DFT results

| Formula | Space group | Case | Functional | Remark | Result |
|---|---|---|---|---|---|
| cubic ZnSe₂ (100)/cubic BaSnO₃ (100) interface | - | - | r2SCAN+rVV10 with HSE06 band edges | - | valence offset (film less substrate) 1.96 eV; conduction offset (film less substrate) 1.02 eV |
| CsKTa₂O₆ | Fm3̄m | - | rMS-RPBEl | - | volume 13.6 Å³/atom |
| Cu₂RuO₅ | P1̄ | - | DFT (r2SCAN) | - | density 6.30 g/cm³; cohesive energy 4.35 eV/atom; states at Fermi level 0.372 per eV per atom |
| LiTlHPO₃ | C2 | missing P atom | hybrid DFT (HSE06) | - | transition level above valence band (+1/0) 0.86 eV; transition level below conduction band (+1/0) 4.28 eV; transition level above valence band (0/-1) 2.35 eV; transition level below conduction band (0/-1) 2.79 eV; transition level above valence band (-1/-2) 3.18 eV; transition level below conduction band (-1/-2) 1.96 eV |
| TiHf₂NbC₂ | Pm | - | hybrid DFT (HSE06) | - | energy of formation -0.71 eV/atom |
| ZrₓCe₁₋ₓO₂ (x = 0.75) | P2₁/c | chemically disordered alloy | DFT (r2SCAN) | - | energy of formation -3.68 eV/atom |
| LaIrSi | P4/nmm | - | DFT (r2SCAN) | - | mean electron mass 0.52 m_e |
| LaLuS₂ | P4/mmm | - | r2SCAN+rVV10 | - | volume 22.4 Å³/atom |
| Ba₃SrSi₂O₈ | P3̄m1 | - | DFT (r2SCAN) | has imaginary modes; without LO-TO splitting | top optical phonon 974 cm-1 |
| MgCdZr2Zn2 | Imma | - | DFT (r2SCAN) | - | density 6.442 g/cm³; mean distance to the nearest neighbour 2.854 Å; lattice constant a 4.381 Å; lattice constant b 4.404 Å; lattice constant c 24.04 Å; mean distance from Mg to its 12 nearest neighbours 3.014 Å |
| zirconium germanate (ZrGeO₄) | Cmmm | under biaxial strain of +0.75% in the (001) plane | r2SCANh | - | calculated smallest direct gap 2.871 eV |
| Ba₂GaPbN | P2₁/m | - | r2SCAN+rVV10 | - | energy of formation -0.76 eV/atom |
| spinel Cu2GeO4 | I41/amd | - | r2SCAN+U | - | density 5.88 g/cm³; energy above competing phases 16 meV/atom |
| Cs₂Cu₃CrF₁₂ | R3̄m | - | r2SCAN+U | - | volume 15.0 Å³/atom |
| Fe₃PtPd₂ | Pmmm | - | PET-OMat-S (machine-learned potential) | - | volume 13.0 Å³/atom |
| Ce3Al | P63/mmc | - | DFT (r2SCAN) | - | Young's modulus 57 GPa |